First-principles data

PET-OMat-S (machine-learned potential) predicts that Ga4Sb3P in #215 has a conventional cell volume of 220.6 Å³ and a number of formula units Z of 1.

r²SCAN+rVV10 gives magnesium gallium sulfide (MgGa2S4) in #15 a volume of the unit cell of 1736 Å³ and a number of atoms in the cell of 84.

r²SCAN gives Cs2RbNpO5 in Immm a unit-cell volume (Z = 2) of 387.9 Å³.

PBE+D3 gives palladium monoselenide (PdSe) in #135 a conventional cell volume of 948.0 Å³, a number of atoms in the cell of 48 and a volume per atom of 19.75 Å³.

r²SCAN+rVV10 predicts that FePtPdCu intermetallic in #22 has a cell volume of 214.8 Å³ and a number of formula units Z of 4.

GGA-PBE gives TmCr2Fe10 intermetallic in #71 a conventional cell volume (26 atoms) of 324.7 Å³.

SOGGA gives Nb3VC2Si2 in #6 a cell volume of 104.0 Å³ and a number of atoms in the cell of 8.

HSE06 predicts that Fe3CoNi12 intermetallic in #123 has a unit cell volume (Z = 1) of 179.4 Å³.

GGA-PBE gives Pb2TiRuO6 in Fm-3m a unit-cell volume of 501.6 Å³, a number of formula units Z of 4 and a volume per atom of 12.54 Å³.

GGA-PBE gives thallium dilead pentabromide (TlPb2Br5) in #140 a volume of the unit cell of 1076 Å³, a number of atoms in the cell of 32 and a volume per atom of 33.63 Å³.

GGA-PBEsol predicts that the hafnium titanium silicide Hf2TiSi2 in #12 has a volume of the conventional unit cell of 340.6 Å³ and a number of atoms in the cell of 20.

r²SCAN+D3(BJ) predicts that the sodium lithium chloride Na3LiCl4 in #215 has a cell volume of 211.0 Å³ and a number of formula units Z of 1.